Calculated properties

| compound | space group | system | functional | cell parameter a [Å] | unit-cell parameter c [Å] | crystallographic density D_x [g/cm3] | mean nearest-neighbour distance [Å] | shortest Mo–X distance (X in the first shell) [Å] | d_max from Mo to its first coordination shell [Å] |
|---|---|---|---|---|---|---|---|---|---|
| tetragonal MoPt4 | I4/m | +1.2% biaxial strain parallel to (001) | DFT (r2SCAN) | 6.317 | 3.857 | 18.91 | 2.745 | 2.755 | 2.829 |